DFT results

Formula, Space group, Method, Remark, Total magnetic moment per formula unit [μB]
Cs2N3Cl, No. 139, r2SCAN, -, 0.00
CuCo, No. 164, PBE, other calculations of this phase find no net moment, 1.65
manganese arsenide (MnAs), No. 62, AM05, -, 1.62
Ag2WS4, I-42m, r2SCAN+rVV10, -, 0.00
Mo3TaSe6Te2, No. 156, HSE06+D3(BJ), another spin order may be lower, 0.76
WMnF5, No. 8, r2SCAN+U, -, 0.00
AgRbBr3, No. 12, r2SCAN+rVV10, -, 0.00
magnesium sesquicarbide (Mg2C3), No. 43, r2SCAN+rVV10, -, 0.00
CdPbBi2, P4/mmm, r2SCAN+rVV10, -, 0.00
chromium(III) telluride (Cr2Te3), No. 148, PBEsol, -, 6.04
Co2TaTe3, No. 11, HSE06, other calculations of this phase find no net moment, 3.00
Al6MoW, No. 2, PBE, another spin order may be lower, 0.93